Computed values

Al2PSb (P3m1); r2SCAN; unit-cell volume 395.9 Å³; number of formula units Z 4
IrPd (P4/mmm); PBE; unit-cell volume 29.59 Å³; number of formula units Z 1